DFT results

formula & space group & method & Re ε$_{r}$ at 633 nm wavelength & imaginary permittivity ε″ at 633 nm \\
\hline
Ga4 Rh5 W1 & P4/mmm & DFT (r2SCAN) & 0.44 & 19 \\